DFT results

Task: estimate the r2SCAN result for orthorhombic lanthanum cobalt silicide (LaCo3Si2) (Imma, orthorhombic).
Answer: electrons per atom (filled shells, Si 3p) 2.9 and band centre from the Fermi level (filled shells, Si 3p) -3.96 eV

Task: estimate the r2SCAN result for SrCa4Sn15 (P4/mmm).
Answer: electrons per atom (filled shells, Sn 5s) 1.7, band centre from the Fermi level (filled shells, Sn 5s) -6.88 eV, electrons per atom (filled shells, Sn 5p) 2.7 and band centre from the Fermi level (filled shells, Sn 5p) -2.80 eV

Q: What does r2SCAN+U give for Cu2FeF9 (P-3m1)?
A: The electrons per atom (filled shells, Cu 3d) is 8.6, the band centre from the valence band top (filled shells, Cu 3d) is -4.53 eV, the electrons per atom (filled shells, Fe 3d) is 5.5, the band centre from the valence band top (filled shells, Fe 3d) is -4.69 eV, the electrons per atom (filled shells, F 2p) is 5.7 and the band centre from the valence band top (filled shells, F 2p) is -1.67 eV.

Q: What does r2SCAN+rVV10 give for rhombohedral calcium lanthanum nickel silicide (CaLaNiSi) (R3m, rhombohedral)?
A: The electrons per atom (filled shells, Si 3p) is 3.3 and the band centre from the Fermi level (filled shells, Si 3p) is -2.54 eV.

Q: What does r2SCAN give for orthorhombic La-Zn-Sn compound La2Zn2Sn3 (Cmcm, orthorhombic)?
A: The electrons per atom (filled shells, Sn 5s) is 1.5, the band centre from the Fermi level (filled shells, Sn 5s) is -7.60 eV, the electrons per atom (filled shells, Sn 5p) is 3.1 and the band centre from the Fermi level (filled shells, Sn 5p) is -2.60 eV.

Q: What does r2SCAN+rVV10 give for monoclinic TlCdGeBr5 (C2/c, monoclinic)?
A: The electrons per atom (filled shells, Tl 6s) is 2.0, the band centre from the valence band top (filled shells, Tl 6s) is -4.00 eV, the electrons per atom (filled shells, Tl 6p) is 0.8, the electrons per atom (filled shells, Cd 4d) is 10, the band centre from the valence band top (filled shells, Cd 4d) is -8.14 eV and the electrons per atom (filled shells, Ge 4s) is 2.0.

Task: estimate the r2SCAN result for rhombohedral Tb-Zr-Al compound Tb4ZrAl15 (R-3m, rhombohedral).
Answer: electrons per atom (filled shells, Tb 5d) 2.8, band centre from the Fermi level (filled shells, Tb 5d) -2.59 eV, electrons per atom (filled shells, Zr 4d) 3.4, band centre from the Fermi level (filled shells, Zr 4d) -2.41 eV, electrons per atom (filled shells, Al 3p) 2.0 and band centre from the Fermi level (filled shells, Al 3p) -3.43 eV

Q: What does r2SCAN give for Ac3Si2O7Cl3 (P21)?
A: The electrons per atom (filled shells, Ac 6d) is 1.1, the band centre from the valence band top (filled shells, Ac 6d) is -2.29 eV, the electrons per atom (filled shells, Ac 5f) is 0.4, the band centre from the valence band top (filled shells, Ac 5f) is -1.75 eV, the electrons per atom (filled shells, Si 3p) is 0.9 and the band centre from the valence band top (filled shells, Si 3p) is -3.72 eV.

Q: What does r2SCAN give for orthorhombic calcium cadmium tin oxide (CaCdSnO4) (Imma, orthorhombic)?
A: The electrons per atom (filled shells, Cd 4d) is 9.9, the band centre from the valence band top (filled shells, Cd 4d) is -6.36 eV, the electrons per atom (filled shells, Sn 5s) is 0.7, the band centre from the valence band top (filled shells, Sn 5s) is -6.17 eV, the electrons per atom (filled shells, Sn 5p) is 0.9 and the band centre from the valence band top (filled shells, Sn 5p) is -3.66 eV.

Task: estimate the r2SCAN result for monoclinic K2Pt(CN)4Br2 (P21/c, monoclinic).
Answer: electrons per atom (filled shells, K 3p) 6.0, band centre from the valence band top (filled shells, K 3p) -11.41 eV, electrons per atom (filled shells, Pt 5d) 8.2, band centre from the valence band top (filled shells, Pt 5d) -4.32 eV, electrons per atom (filled shells, C 2p) 2.6 and band centre from the valence band top (filled shells, C 2p) -3.34 eV

Task: estimate the r2SCAN result for hexagonal Sr-Fe-Rh compound SrFe2Rh3 (P6/mmm, hexagonal).
Answer: electrons per atom (filled shells, Fe 3d) 6.5, band centre from the Fermi level (filled shells, Fe 3d) -3.47 eV, electrons per atom (filled shells, Rh 4d) 8.5 and band centre from the Fermi level (filled shells, Rh 4d) -2.33 eV

Task: estimate the r2SCAN result for hexagonal Zr-Fe-Cu compound Zr2Fe3Cu (P63/mmc, hexagonal).
Answer: electrons per atom (filled shells, Zr 4d) 3.3, band centre from the Fermi level (filled shells, Zr 4d) -2.04 eV, electrons per atom (filled shells, Fe 3d) 6.8, band centre from the Fermi level (filled shells, Fe 3d) -2.32 eV, electrons per atom (filled shells, Cu 3d) 9.6 and band centre from the Fermi level (filled shells, Cu 3d) -3.46 eV

Task: estimate the r2SCAN+rVV10 result for tetragonal thallium silver aluminum selenide (TlAg2AlSe4) (I-4, tetragonal).
Answer: electrons per atom (filled shells, Se 4p) 4.7 and band centre from the valence band top (filled shells, Se 4p) -2.72 eV

Task: estimate the r2SCAN result for monoclinic uranium neptunium plutonium nitride (U3Np2PuN6) (C2/m, monoclinic).
Answer: electrons per atom (filled shells, Np 5f) 3.9, band centre from the Fermi level (filled shells, Np 5f) -0.95 eV, electrons per atom (filled shells, Pu 6d) 1.7, band centre from the Fermi level (filled shells, Pu 6d) -2.65 eV, electrons per atom (filled shells, Pu 5f) 5.2 and band centre from the Fermi level (filled shells, Pu 5f) -1.08 eV

Task: estimate the r2SCAN result for tetragonal Ru-Mn-Al compound Ru2MnAl (P4/mmm, tetragonal).
Answer: electrons per atom (filled shells, Ru 4d) 7.5, band centre from the Fermi level (filled shells, Ru 4d) -2.55 eV, electrons per atom (filled shells, Mn 3d) 5.5, band centre from the Fermi level (filled shells, Mn 3d) -2.71 eV, electrons per atom (filled shells, Al 3p) 2.1 and band centre from the Fermi level (filled shells, Al 3p) -3.77 eV

Q: What does r2SCAN give for orthorhombic strontium magnesium zirconium sulfide (Sr2MgZrS5) (Cmc21, orthorhombic)?
A: The electrons per atom (filled shells, Zr 4d) is 2.5, the electrons per atom (filled shells, S 3p) is 5.2 and the band centre from the valence band top (filled shells, S 3p) is -1.82 eV.

Q: What does r2SCAN give for orthorhombic barium palladium plutonium sulfide (BaPdPu2S4) (Cmcm, orthorhombic)?
A: The electrons per atom (filled shells, S 3p) is 4.7.

Task: estimate the r2SCAN result for monoclinic La-Co-Cu-Ag compound La2CoCuAg (P21/m, monoclinic).
Answer: electrons per atom (filled shells, Cu 3d) 9.7, band centre from the Fermi level (filled shells, Cu 3d) -3.17 eV, electrons per atom (filled shells, Ag 4d) 9.8 and band centre from the Fermi level (filled shells, Ag 4d) -5.13 eV

Q: What does r2SCAN give for monoclinic yttrium copper tungsten oxide (YCuW2O8) (P2/c, monoclinic)?
A: The electrons per atom (filled shells, O 2p) is 4.9 and the band centre from the valence band top (filled shells, O 2p) is -5.12 eV.

Q: What does r2SCAN give for trigonal TiTaSbO6 (P-31c, trigonal)?
A: The electrons per atom (filled shells, Sb 5p) is 1.2, the band centre from the valence band top (filled shells, Sb 5p) is -6.04 eV, the electrons per atom (filled shells, O 2p) is 4.9 and the band centre from the valence band top (filled shells, O 2p) is -4.52 eV.

Task: estimate the r2SCAN result for hexagonal Pt-Ga compound Pt2Ga (P63/mmc, hexagonal).
Answer: electrons per atom (filled shells, Pt 5d) 9.0, band centre from the Fermi level (filled shells, Pt 5d) -3.35 eV, electrons per atom (filled shells, Ga 4s) 1.2, band centre from the Fermi level (filled shells, Ga 4s) -7.58 eV, electrons per atom (filled shells, Ga 4p) 2.2 and band centre from the Fermi level (filled shells, Ga 4p) -4.65 eV

Q: What does r2SCAN give for orthorhombic potassium magnesium gallium fluoride (KMgGaF6) (Imma, orthorhombic)?
A: The electrons per atom (filled shells, F 2p) is 5.7 and the band centre from the valence band top (filled shells, F 2p) is -1.61 eV.

Q: What does r2SCAN+rVV10 give for monoclinic potassium yttrium hafnium telluride (K2Y2HfTe6) (C2/m, monoclinic)?
A: The electrons per atom (filled shells, Te 5p) is 4.7 and the band centre from the valence band top (filled shells, Te 5p) is -2.04 eV.

Q: What does r2SCAN give for orthorhombic Ni-Pt compound NiPt (Cmm2, orthorhombic)?
A: The electrons per atom (filled shells, Ni 3d) is 8.7, the band centre from the Fermi level (filled shells, Ni 3d) is -2.21 eV, the electrons per atom (filled shells, Pt 5d) is 9.0 and the band centre from the Fermi level (filled shells, Pt 5d) is -3.72 eV.

Q: What does r2SCAN give for Sr2Pt4Ga3Ge (P-4m2)?
A: The electrons per atom (filled shells, Pt 5d) is 9.1, the band centre from the Fermi level (filled shells, Pt 5d) is -3.54 eV, the electrons per atom (filled shells, Ga 4s) is 1.3, the band centre from the Fermi level (filled shells, Ga 4s) is -6.76 eV, the electrons per atom (filled shells, Ga 4p) is 2.3 and the band centre from the Fermi level (filled shells, Ga 4p) is -3.39 eV.

Q: What does r2SCAN+rVV10 give for triclinic (C6H8N2)(C6I2F4) (P-1, triclinic)?
A: The electrons per atom (filled shells, I 5p) is 4.8, the band centre from the valence band top (filled shells, I 5p) is -1.51 eV, the electrons per atom (filled shells, F 2p) is 5.2 and the band centre from the valence band top (filled shells, F 2p) is -6.12 eV.

Q: What does r2SCAN give for rhombohedral cesium protactinium uranium oxide (Cs2PaU3O12) (R-3m, rhombohedral)?
A: The electrons per atom (filled shells, U 6d) is 1.6, the band centre from the Fermi level (filled shells, U 6d) is -4.96 eV, the electrons per atom (filled shells, U 5f) is 2.5, the band centre from the Fermi level (filled shells, U 5f) is -3.39 eV, the electrons per atom (filled shells, O 2p) is 4.6 and the band centre from the Fermi level (filled shells, O 2p) is -3.87 eV.

Q: What does r2SCAN give for tetragonal cobalt boride (Co3B) (I-4, tetragonal)?
A: The electrons per atom (filled shells, Co 3d) is 7.7, the band centre from the Fermi level (filled shells, Co 3d) is -2.89 eV, the electrons per atom (filled shells, B 2p) is 2.9 and the band centre from the Fermi level (filled shells, B 2p) is -4.86 eV.

Q: What does r2SCAN give for monoclinic hafnium cobalt silicide (Hf2CoSi2) (C2/m, monoclinic)?
A: The electrons per atom (filled shells, Hf 5d) is 3.2, the band centre from the Fermi level (filled shells, Hf 5d) is -2.68 eV, the electrons per atom (filled shells, Co 3d) is 8.0, the band centre from the Fermi level (filled shells, Co 3d) is -2.32 eV, the electrons per atom (filled shells, Si 3p) is 3.0 and the band centre from the Fermi level (filled shells, Si 3p) is -3.89 eV.

Task: estimate the r2SCAN result for orthorhombic Ni-Cu-Zn compound Ni5CuZn6 (Cmmm, orthorhombic).
Answer: electrons per atom (filled shells, Ni 3d) 9.1, band centre from the Fermi level (filled shells, Ni 3d) -1.81 eV, electrons per atom (filled shells, Cu 3d) 9.8, band centre from the Fermi level (filled shells, Cu 3d) -3.52 eV, electrons per atom (filled shells, Zn 3d) 10 and band centre from the Fermi level (filled shells, Zn 3d) -7.50 eV

Task: estimate the r2SCAN result for monoclinic La-Mg-Pd compound LaMg11Pd (C2/m, monoclinic).
Answer: electrons per atom (filled shells, La 5d) 3.2, band centre from the Fermi level (filled shells, La 5d) -1.17 eV, electrons per atom (filled shells, La 4f) 0.1, band centre from the Fermi level (filled shells, La 4f) -0.91 eV, electrons per atom (filled shells, Pd 4d) 9.7 and band centre from the Fermi level (filled shells, Pd 4d) -3.04 eV

Task: estimate the r2SCAN result for monoclinic magnesium manganese chromium sulfide (MgMnCrS4) (C2/c, monoclinic).
Answer: electrons per atom (filled shells, Mn 3d) 5.2, band centre from the valence band top (filled shells, Mn 3d) -3.39 eV, electrons per atom (filled shells, Cr 3d) 4.6, band centre from the valence band top (filled shells, Cr 3d) -2.59 eV, electrons per atom (filled shells, S 3p) 4.9 and band centre from the valence band top (filled shells, S 3p) -3.28 eV